Simulation summary

Compound  Symmetry  Functional  Result
Li$_4$NaO$_6$Re  C2  DFT-PBEsol  unit cell volume 224.0 Å³; number of formula units Z 2; volume per atom 9.335 Å³
CsNbTe$_4$Tl$_2$  I-42m  DFT-r2SCAN  unit cell volume 651.3 Å³; number of atoms in the cell 16
LaAlSi  I41md  DFT-PBE  unit cell volume (Z = 4) 276.0 Å³
AlHfPtZr  F-43m  DFT-PBEsol  unit cell volume (Z = 4) 282.0 Å³
BaHfP$_2$  R-3m  DFT-r2SCAN  unit cell volume (hexagonal axes, 12 atoms) 295.0 Å³
CoPt  Pm-3m  DFT-PBE  unit cell volume (2 atoms) 27.59 Å³
CsRbSiTe$_3$  P2/m  r²SCAN+rVV10  unit cell volume 1006 Å³; number of atoms in the cell 24; volume per atom 41.92 Å³
Ge$_8$Si$_3$Sn  Pmm2  PET-MAD-S 1.6 (machine-learned potential)  unit cell volume (Z = 1) 276.8 Å³; volume per atom 23.06 Å³
bcc Au  -  DFT-r2SCAN  unit cell volume 35.83 Å³; number of atoms in the cell 2
Sr2Bi2O2Se3  C2/m  DFT-HSE06  unit cell volume (18 atoms) 446.4 Å³; volume per atom 24.80 Å³
MnTe$_4$Zn$_3$  P-42m  DFT-PBEsol  unit cell volume (8 atoms) 226.4 Å³
CuGeSi$_3$Zr$_2$  Cmcm  DFT-r2SCAN  unit cell volume 456.1 Å³; number of atoms in the cell 28
Ca$_3$Cu$_{12}$LiO$_{16}$  Fm-3  DFT-HSE06  unit cell volume 1343 Å³; number of formula units Z 4; volume per atom 10.49 Å³
BaPbSe$_4$Sn$_2$  P2/m  r²SCAN+rVV10  unit cell volume 238.0 Å³; number of atoms in the cell 8; volume per atom 29.75 Å³
In3Ga5N8  Pm  PET-OMat-S (machine-learned potential)  unit cell volume (16 atoms) 212.1 Å³
AlAs$_3$BIn  Pmn2$_1$  optPBE-vdW  unit cell volume (Z = 2) 263.6 Å³